Simulation summary

## Br8LiMn2Rb3 (P-3m1, no. 164)
r2SCAN+U+rVV10 results
4p-projected electron count per Rb site in the occupied bands: 6.0
occupied Rb 4p band centre relative to the VBM: -9.67 eV
3d-projected electron count per Mn site in the occupied bands: 5.2
occupied Mn 3d band centre relative to the VBM: -2.87 eV
4p-projected electron count per Br site in the occupied bands: 5.7
occupied Br 4p band centre relative to the VBM: -1.56 eV

## IrAl3 (P63/mmc)
r2SCAN results
ω_p (E ∥ a): 3.3 eV
ħω_p,c: 3.6 eV

## AuNa2Zn3 (R-3m, no. 166)
r2SCAN results
σ_abs/V for a small spherical nanoparticle in water at λ = 400–700 nm: 15 μm²/μm³
σ_abs/V for a small spherical nanoparticle in water at λ = 700–1350 nm: 2.8 μm²/μm³

## C5Ge4Si (Cm, no. 8), +1.5% uniaxial strain along [010], other dimensions held
PBEsol results
remark: doubtful
average DOS within approximately ±0.2 eV of the Fermi level: 0.125 states/eV per atom

## Ag2PdSc3 (P4/mmm, no. 123)
r2SCAN results
palladium electric field gradient (V_zz): -1.03 ×10²¹ V/m²
asymmetry parameter of the electric field gradient at Pd: 0.00
Pd quadrupolar coupling magnitude: 16.5 MHz
maximum palladium nuclear quadrupole resonance (NQR) frequency: 4.95 MHz
silver electric field gradient (V_zz): 0.38 ×10²¹ V/m²
asymmetry parameter of the electric field gradient at Ag: 0.00

## HfV4W (F-43m, no. 216)
optB88-vdW results
atomic volume: 15.0 A^3/atom

## Nd4Ni3O8 (I4/mmm, no. 139)
r2SCAN+U results
electron DOS mass m_de: 2.3 m₀
electron effective density of states (Nc) at room temperature: 8.5e+19 cm^-3
CB1–CB2 separation within the CBM spin channel: 0.01 eV
hole effective mass: 8.9 m₀
m_h* (DOS): 7.6 m₀
effective density of states in the valence band at room temperature: 5.2e+20 cm^-3

## TlNb2PS10 (Pc)
r2SCAN+rVV10 results
bulk elastic modulus: 26 GPa

## RhInBi (F-43m), (110) surface, 20.5 Å film
r2SCAN+SOC results
average DOS within approximately ±0.2 eV of the Fermi level: 0.475 states/eV per atom

## Ca2NSbZn(101) slab (P4/mmm, no. 123), top layer a half-occupied layer of CaZn, then CaSbN
r2SCAN results
Ca surface-atom displacement along the outward normal, referenced to the slab center: -0.18 angstrom
Zn surface-atom displacement along the outward normal, referenced to the slab center: -0.42 angstrom

## MnSe4Zr2 (C2/m, no. 12)
r2SCAN results
atomic volume: 22.3 A^3/atom

## Rb2SrAg2H6 (R-3m)
HSE06 results
theoretical band gap: 2.83 eV

## Sr3Lu2Ag2O5Se2 (I4/mmm)
r2SCAN+D3(BJ) results
lowest optical phonon frequency at Γ (imaginary shown as negative): -86.81 1/cm
average ε_∞: 5.188
long-wavelength refractive index n_∞ averaged over polarisation directions: 2.278

## Ac2HLiS3 (Immm, no. 71)
r2SCAN results
6d-projected electron count per Ac site in the occupied bands: 1.8
5f-projected electron count per Ac site in the occupied bands: 0.5
occupied Ac 5f band centre relative to the VBM: -2.73 eV
1s-projected electron count per H site in the occupied bands: 1.3
occupied H 1s band centre relative to the VBM: -1.87 eV
3p-projected electron count per S site in the occupied bands: 4.7

## Hf5BN3 (R-3m)
r2SCAN results
bulk elastic modulus: 219 GPa

## Ti3Rh/alumina gate stack
r2SCAN results
remark: a learned potential made the glass; this method failed a lab check: effective work function on HfO₂
effective work function: 3.742 eV

## ullmannite-type NiSbSe
r2SCAN results
intrinsic resistivity at 300 K: 31.3 uOhm cm

## AsCu3PY (P3m1, no. 156), 1 + 1 superlattice
PET-MAD-S 1.6 (machine-learned potential) results
formation energy per atom: -0.61 eV per atom

## Mg2BiN (R-3m)
r2SCAN results
atomic volume: 17.6 A^3/atom

## CuGaSSe (Cc, no. 9), at 600 K
r2SCAN results
lattice thermal conductivity along the a axis within a single 100 nm grain: 1.8 W/m·K
grain-interior phonon thermal conductivity parallel to b at 100 nm grain size: 1.8 W/m·K
κ_L ∥ c (within one 100 nm grain): 2.0 W/m·K

## Sr3Ca4Mg (P4/mmm)
r2SCAN results
mean Bader atomic volume of strontium: 34.9 Å^3
mean Bader atomic volume of calcium: 48.8 Å^3
mean Bader atomic volume of magnesium: 60.5 Å^3

## Ca3Zn4 (Immm, no. 71)
r2SCAN results
formation energy per atom: -0.26 eV per atom

## zinc tin phosphide (100) [I-42d]/PZT 50/50 (110) [I4mm] [perovskite (100)] stack
r2SCAN+rVV10 results
separation work: 0.43 J m-2
shortest nearest-neighbor distance across the interface: 2.64 angstrom
interface dipole barrier: -0.59 eV

## Mg2HgCdZn2As4 (I41cd), (112) surface
r2SCAN results
surface energy: 0.42 J m-2